tetragonal Zr-In compound Zr$_8$In [I4/mmm, #139] was studied in DFT (PBEsol), where its unit cell volume equals 396.4 Å³ and its number of atoms in the cell equals 18.

monoclinic C$_9$H$_{10}$P$_2$ [P2$_1$, #4] was studied in PET-OMat-S+D3(BJ) (machine-learned potential) (remark: doubtful: it relaxed to a cell whose proportions differ from the given one's by over 8%), where its cell volume (Z = 2) equals 466.4 Å³ and its volume per atom equals 11.10 Å³.

tetragonal Sr$_4$YCuFe$_3$O$_{11}$ [I4mm, #107] was studied in DFT (r2SCAN), where its unit cell volume (40 atoms) equals 521.2 Å³.

Within WC, hexagonal CsNbS$_2$ (cesium niobium sulfide) [P$\bar{6}$m2, #187] is found to have a volume of the conventional unit cell of 86.78 Å³ and a number of atoms in the cell of 4.

Within DFT (PBE), Mg5S2Se3 [I-4m2] is found to have a unit-cell volume of 506.5 Å³ and a number of formula units Z of 2.

hexagonal Ba$_6$Zn$_6$Ge$_3$Sn$_2$Si [P$\bar{6}$2m, #189] was studied in PET-MAD-S 1.6 (machine-learned potential), where its unit cell volume (Z = 1) equals 516.1 Å³.

Within DFT (PBEsol), geikielite (MgTiO3) [R-3] is found to have a unit cell volume (hexagonal axes) of 306.0 Å³ and a number of formula units Z of 6.

Within MACE-MPA-0 (machine-learned potential), orthorhombic Y$_5$ScIn$_2$O$_2$ (yttrium scandium indium oxide) [Amm2, #38] is found to have a volume of the conventional unit cell (20 atoms) of 440.7 Å³ and a volume per atom of 22.04 Å³.

Rb12Zn17SnS24 [C2] was studied in DFT (r2SCAN), where its cell volume V equals 2647 Å³ and its number of formula units Z equals 2.

Zr4CoCu [Cmmm] was studied in DFT (PBEsol), where its unit cell volume equals 216.8 Å³, its number of formula units Z equals 2 and its volume per atom equals 18.07 Å³.

Within DFT (PBEsol), cubic HgF$_2$ (mercury fluoride) [Fm$\bar{3}$m, #225] is found to have a unit cell volume (12 atoms) of 170.8 Å³ and a volume per atom of 14.24 Å³.

Within r²SCAN+rVV10, Pb2CdO2I2 [C2/m] is found to have a unit cell volume of 355.5 Å³ and a number of atoms in the cell of 14.

Ba8Te2SeSI4 [Immm] was studied in DFT (PBEsol), where its volume of the conventional unit cell (32 atoms) equals 1235 Å³.

Within r²SCAN+rVV10, Rb3BaCe2S6 [C2/m] is found to have a unit cell volume of 729.4 Å³ and a number of atoms in the cell of 24.

Within revPBE+D3, alpha-Zr is found to have a unit cell volume (2 atoms) of 44.16 Å³ and a volume per atom of 22.08 Å³.

rhombohedral Ca$_2$Rh$_3$Si (calcium rhodium silicide) [R$\bar{3}$m, #166] was studied in DFT (r2SCAN), where its volume of the unit cell (hexagonal axes, 18 atoms) equals 307.4 Å³.

trigonal Cs-Na-Li-Bi compound CsNa$_4$LiBi$_2$ [P3m1, #156] was studied in PET-MAD-S 1.6+D3(BJ) (machine-learned potential), where its volume of the unit cell (8 atoms) equals 272.6 Å³ and its volume per atom equals 34.08 Å³.

cubic Cs$_2$KRhF$_6$ (cesium potassium rhodium fluoride) [Fm$\bar{3}$m, #225] was studied in r²SCAN+rVV10, where its unit cell volume (40 atoms) equals 725.2 Å³.

Within DFT (PBEsol), SiZrO4 [Cmmm] is found to have a volume of the conventional unit cell (12 atoms) of 122.9 Å³.

Cu2HgSiO4 [Pmn21] was studied in DFT (r2SCAN), where its unit cell volume (Z = 2) equals 192.0 Å³ and its volume per atom equals 12.00 Å³.

orthorhombic Hf-In compound Hf$_5$In$_3$ [Cmmm, #65] was studied in PET-OMAD-S (machine-learned potential), where its volume of the conventional unit cell (16 atoms) equals 337.3 Å³.

B2 AuMg was studied in DFT (PBEsol), where its conventional cell volume equals 34.54 Å³ and its number of atoms in the cell equals 2.

tetragonal ZrAl$_3$ was studied in PET-OMat-S (machine-learned potential), where its cell volume (16 atoms) equals 279.3 Å³.

trigonal La-Ca-Cu-Ga compound LaCaCu$_2$Ga$_2$ [P$\bar{3}$m1, #164] was studied in vdW-DF3-opt1, where its volume of the unit cell equals 124.2 Å³ and its number of atoms in the cell equals 6.